First-principles data

When orthorhombic Al<sub>2</sub>ZnMg (Cmcm) (wavelength: 532, thickness: 10) is calculated with DFT (PBEsol), the least plasma energy over polarisations is 6.01 eV, the reflectance at 532 nm is 82 %, the plasmonic quality −ε1/ε2 at 532 nm is 1.23, the lightness L* is 92, the redness a* is -1 and the yellowness b* is -2.
When orthorhombic Au<sub>4</sub>Cs (Fmmm) is calculated with DFT (r2SCAN), the least plasma energy over polarisations is 1.54 eV, the share of sunlight that a flat surface absorbs is 43 %, the plasmonic quality −ε1/ε2 at 555 nm is 1.09, the reflectance at 555 nm is 51 % and the contrast of the reflectance between polarisations at 555 nm is 59 points.
When tetragonal Pd<sub>2</sub>MgLi<sub>3</sub>Ge<sub>2</sub> (P-4m2) is calculated with DFT (r2SCAN), the least plasma energy over polarisations is 6.63 eV, the share of sunlight that a flat surface absorbs is 26 %, the plasmonic quality −ε1/ε2 at 633 nm is 4.03, the reflectance at 633 nm is 86 %, the transmittance of daylight through a film 10 nm thick is 79 % and the contrast of the reflectance between polarisations at 633 nm is 2 points.
When orthorhombic Nb<sub>2</sub>BaO<sub>5</sub> (Cmmm) is calculated with DFT (r2SCAN), the least plasma energy over polarisations is 2.30 eV and the share of sunlight that a flat surface absorbs is 50 %.
We ran DFT (PBEsol) on CaAgAl2 (R-3m) (wavelength: 350, thickness: 10) and found that its least plasma energy over polarisations is 3.83 eV, its ratio of the second-greatest to the greatest of the three principal plasma energies is 1, its reflectance at 350 nm is 55 %, its plasmonic quality −ε1/ε2 at 350 nm is 0.48, its lightness L* is 82 and its redness a* is 1.
We ran DFT (r2SCAN) on rhombohedral MoK<sub>2</sub>Ge<sub>2</sub> (R-3) (wavelength: 555, thickness: 200) and found that its least plasma energy over polarisations is 0.91 eV, its ratio of the second-greatest to the greatest of the three principal plasma energies is 0.26, its reflectance at 555 nm is 38 %, its plasmonic quality −ε1/ε2 at 555 nm is 0.00, its lightness L* is 67 and its redness a* is -3.
We ran r2SCAN+rVV10 on BaCu2P2 (I4/mmm) and found that its least plasma energy over polarisations is 3.70 eV, its share of sunlight that a flat surface absorbs is 48 %, its plasmonic quality −ε1/ε2 at 633 nm is 0.00, its reflectance at 633 nm is 25 %, its transmittance of daylight through a film 10 nm thick is 67 % and its contrast of the reflectance between polarisations at 633 nm is 33 points.
We ran DFT (PBEsol) on orthorhombic HfSc<sub>2</sub>Se<sub>4</sub> (Cmmm) (wavelength: 633, thickness: 200) and found that its least plasma energy over polarisations is 3.76 eV, its ratio of the second-greatest to the greatest of the three principal plasma energies is 0.84, its reflectance at 633 nm is 26 %, its plasmonic quality −ε1/ε2 at 633 nm is 0.00, its lightness L* is 62 and its redness a* is -4.
We ran DFT (r2SCAN) on Cu3Al (Pmmn) and found that its least plasma energy over polarisations is 7.58 eV.
We ran DFT (PBE) on cubic GaMg<sub>2</sub>Li (Fm-3m) (wavelength: 250, thickness: 10) and found that its least plasma energy over polarisations is 4.49 eV, its reflectance at 250 nm is 83 %, its plasmonic quality −ε1/ε2 at 250 nm is 3.80, its lightness L* is 92, its redness a* is -1 and its yellowness b* is -2.
We ran r2SCAN+rVV10 on rhombohedral PtSr<sub>2</sub>K<sub>2</sub> (R-3m) and found that its least plasma energy over polarisations is 3.12 eV and its share of sunlight that a flat surface absorbs is 43 %.
When tetragonal YSeS (P4/nmm) is calculated with r2SCAN+rVV10, the least plasma energy over polarisations is 0.85 eV, the share of sunlight that a flat surface absorbs is 43 %, the plasmonic quality −ε1/ε2 at 1064 nm is 7.49, the reflectance at 1064 nm is 72 %, the transmittance of daylight through a film 10 nm thick is 86 % and the contrast of the reflectance between polarisations at 1064 nm is 73 points.
When orthorhombic Ta<sub>2</sub>NaO<sub>5</sub> (Cmmm) is calculated with r2SCAN+rVV10, the least plasma energy over polarisations is 2.82 eV, the share of sunlight that a flat surface absorbs is 56 %, the plasmonic quality −ε1/ε2 at 633 nm is 0.00 and the reflectance at 633 nm is 38 %.
When cubic NiLi<sub>2</sub>Ge (F-43m) (wavelength: 633, thickness: 10) is calculated with DFT (PBEsol), the least plasma energy over polarisations is 6.79 eV, the reflectance at 633 nm is 66 %, the plasmonic quality −ε1/ε2 at 633 nm is 1.05, the lightness L* is 79, the redness a* is 5 and the yellowness b* is 20.
We ran DFT (r2SCAN) on hexagonal PdMgSb (P6<sub>3</sub>mc) and found that its least plasma energy over polarisations is 4.48 eV, its share of sunlight that a flat surface absorbs is 43 %, its plasmonic quality −ε1/ε2 at 633 nm is 0.38, its reflectance at 633 nm is 36 %, its transmittance of daylight through a film 10 nm thick is 66 % and its contrast of the reflectance between polarisations at 633 nm is 25 points.
We ran r2SCAN+rVV10 on tetragonal Bi<sub>4</sub>In<sub>4</sub>Cs<sub>3</sub> (I4/mmm) (wavelength: 633, thickness: 10) and found that its least plasma energy over polarisations is 0.48 eV, its width of the clear window above the lowest plasmon is 0.00 eV, its reflectance at 633 nm is 44 %, its plasmonic quality −ε1/ε2 at 633 nm is 0.00, its lightness L* is 73 and its redness a* is -2.